Calculated properties

Crystal; Space group; Functional; Remark; Electron effective mass m* [m_0]
Sr4SbSe2Cl; I4/mmm; r2SCAN+rVV10; -; 0.39
TiCdSiO5; C2/c; DFT-r2SCAN; -; 0.99
Hf2Te2Se5S3; P1; r2SCAN+D3(BJ); doubtful; 0.18
Cu2ZnSiSe2Te2; C2; r2SCAN+rVV10; -; 0.11
PbCaK2Br6; Fm-3m; DFT-r2SCAN; -; 0.46
BiHo2Na3O6; C2/m; DFT-r2SCAN; -; 4.10
MgInGaHfO6; R3; DFT (LDA); -; 0.34
Cs2SeS2; Cmc21; DFT-PBEsol; -; 0.57
Ba2SeH2; P-3m1; TPSS; -; 0.67
KZnSH; R-3m; DFT-HSE06; -; 0.27
CdCaF4; P4/mmm; DFT-r2SCAN; -; 0.53
Hf6N6TeS2; P-31m; DFT-r2SCAN; -; 0.43
Cs2MgMnF6; R3m; r2SCAN+U; -; 0.53
Ga2Cs2As2O; C2/m; mTASK; doubtful; 0.33
BaMg2OsH8; P42/mmc; DFT-r2SCAN; -; 0.67
PdCo2RbBr8; P-1; r2SCAN+U+rVV10; -; 7.60